Calculated properties

P₂RbS₇V (C2) by r2SCAN+rVV10 and HSE06 → static dielectric constant ε0 10.6
BeNNa (P6₃/mmc) by PBEsol (remark: without LO-TO splitting) → highest Γ-point phonon frequency 792 cm⁻¹
AgCuLa (C2/m) by r2SCAN → volume-normalised absorption cross-section of a small spherical particle in water over 400–700 nm 24 μm²/μm³, volume-normalised absorption cross-section of a small spherical particle in water over 700–1350 nm 5.9 μm²/μm³
CuRh(SO4)2 (C2/m) by r2SCAN → bulk-to-shear modulus ratio 2.46, vl 4.80 km/s, speed of sound (transverse waves) 2.47 km/s, mean sound speed 2.76 km/s, Debye temperature TD 364 K, lower limit of lattice thermal conductivity 1.1 W/m-K
NiRu2Al3 (P4/mmm) by r2SCAN → volume-normalised absorption cross-section of a small spherical particle in water over 400–700 nm 22 μm²/μm³, volume-normalised absorption cross-section of a small spherical particle in water over 700–1350 nm 7.8 μm²/μm³
B₂Cu₂S₃Se (Pc) by sX-LDA → calculated band gap 2.49 eV
CoFe₂Pd₃ (P4/mmm) by r2SCAN → elastic shear modulus 53 GPa, modulus of elasticity 143 GPa
AuSbTe (P3m1) by r2SCAN+rVV10 → average QTAIM charge of Au -0.48 e, average QTAIM charge of Sb 0.55 e, average QTAIM charge of Te -0.07 e
S₉Sb₄Sr₃ (Pna2₁) by r2SCAN+rVV10 → E above hull 0.0 meV atom⁻¹, crystal binding energy relative to isolated atoms 3.96 eV atom⁻¹, D_calc 4.30 g/cm³, formation energy with SOC -1.161 eV atom⁻¹
AlC₄Zr₆ (Cmcm) by r2SCAN (remark: the magnetic order is undecided) → magnetic moment per atom 0.03 μB per atom
Al₀.₃₇₅Ga₀.₆₂₅As₀.₅₆₂₅Sb₀.₄₃₇₅/Al₀.₀₆₂₅Ga₀.₉₃₇₅As₀.₄₃₇₅Sb₀.₅₆₂₅ heterojunction on InP(001) by HSE06+SOC → ΔEc (Al₀.₀₆₂₅Ga₀.₉₃₇₅As₀.₄₃₇₅Sb₀.₅₆₂₅ relative to Al₀.₃₇₅Ga₀.₆₂₅As₀.₅₆₂₅Sb₀.₄₃₇₅) -0.192 eV, ΔEv (Al₀.₃₇₅Ga₀.₆₂₅As₀.₅₆₂₅Sb₀.₄₃₇₅ relative to Al₀.₀₆₂₅Ga₀.₉₃₇₅As₀.₄₃₇₅Sb₀.₅₆₂₅) -0.247 eV, calculated energy gap of Al₀.₃₇₅Ga₀.₆₂₅As₀.₅₆₂₅Sb₀.₄₃₇₅ 1.216 eV, calculated energy gap of Al₀.₀₆₂₅Ga₀.₉₃₇₅As₀.₄₃₇₅Sb₀.₅₆₂₅ 0.777 eV
Pd8Sn2As (P4/mmm), (102) surface by r2SCAN → γ_surf 1.34 J m⁻²